Simulation summary

compound	space group	case	theory	result
V2Rh9Pt	P4/mmm, No. 123	-	r2SCAN	unscreened Drude ħω_p 4.80 eV; lowest principal unscreened plasma frequency 4.01 eV; energy of the lowest plasmon mode 9.31 eV; plasmonic quality factor −ε_1/ε_2 at 633 nm 0.59; solar absorptance α_s (opaque) 23 %; daylight transmission at 10 nm thickness 8 %
CrAl	P4/nmm, No. 129	-	r2SCAN	average Bader volume of Cr 14.3 Å³; average Bader volume of Al 12.9 Å³
ordered In0.875Al0.125As	F-43m, No. 216	silicon-on-aluminum substitution (Si_Al)	r2SCAN+rVV10 with HSE06 band edges	(1+/0) defect level above the top of the valence band 0.69 eV; (1+/0) defect level below the bottom of the conduction band 0.00 eV
C12H9ClMnN8	P-1, No. 2	-	r2SCAN+rVV10	second-order elastic constant C11 15.6 GPa; second-order elastic constant C12 9.5 GPa; second-order elastic constant C13 10.2 GPa; second-order elastic constant C22 23.1 GPa; second-order elastic constant C23 12.6 GPa; second-order elastic constant C33 23.9 GPa
Sr2NiRh3As4	P-4m2, No. 115	-	r2SCAN	Drude plasma energy ħΩ_p 4.18 eV; rms electron group velocity at E_F 4.47 ×10⁵ m/s; ρλ 13.4 ×10⁻¹⁶ Ω m²; plasma frequency along the direction where it is lowest 2.62 eV; maximum plasma frequency 4.77 eV; electrical resistivity times electron mean free path (ρ·λ) for transport along the best axis 10.2 ×10⁻¹⁶ Ω m²
Ag2Au3Sn2	C2/m, No. 12	-	r2SCAN	Ag 4d electron count per atom (filled states) 9.8; DOS-weighted average of E − E_F over occupied Ag 4d states -4.75 eV; Au 5d electron count per atom (filled states) 9.7; DOS-weighted average of E − E_F over occupied Au 5d states -4.73 eV; Sn 5s electron count per atom (filled states) 1.7; DOS-weighted average of E − E_F over occupied Sn 5s states -7.17 eV
NbPd6Al	P4/mmm	-	r2SCAN	real permittivity ε′ at 633 nm 9.9; imaginary part of the relative permittivity at 633 nm 35
YMnFeGe2	I-4m2, No. 119	ε_biax = +1.5% in the (001) plane, all other strains zero	r2SCAN	computed energy band gap 0.00 eV